Computed values

| Compound | Space group | Method | Result |
|---|---|---|---|
| C13H15F3N2OS | No. 4 | r2SCAN+rVV10 | minimum hydrogen–nitrogen bond distance d_min 1.03 angstrom; minimum carbon–hydrogen bond distance d_min 1.08 angstrom; minimum carbon–nitrogen bond distance d_min 1.15 angstrom; minimum carbon–fluorine bond distance d_min 1.33 angstrom; C–C nearest-neighbor distance 1.39 angstrom; minimum oxygen–sulfur bond distance d_min 1.49 angstrom |
| Cu3Al | No. 123 | r²SCAN | minimum copper–aluminum bond distance d_min 2.57 angstrom; Cu–Cu nearest-neighbor distance 2.57 angstrom |
| Y3RhAg | No. 12 | r²SCAN | Ag–Ag nearest-neighbor distance 2.67 angstrom; minimum yttrium–rhodium bond distance d_min 2.83 angstrom |
| Nb6VRu | No. 139 | r²SCAN | minimum niobium–ruthenium bond distance d_min 2.76 angstrom; minimum niobium–vanadium bond distance d_min 2.76 angstrom; Nb–Nb nearest-neighbor distance 2.80 angstrom |